Calculated properties

## Rb3P (P6_3/mmc, No. 194)
BLYP results
C33: 29.38 GPa
C44: 4.21 GPa
Voigt-Reuss-Hill Poisson ratio ν_VRH: 0.363
vL (polycrystal): 2.499 km s⁻¹
transverse sound velocity vt of the polycrystalline aggregate: 1.160 km s⁻¹
elastic Debye temperature θD: 109.9 K